Computed values

NbMnGa2 (P4/mmm) was studied in r2SCAN, where its colour CIELAB (L*) equals 77, its colour CIELAB (a*) equals 2, its colour CIELAB (b*) equals 6 and its colour CIELAB (C*) equals 7.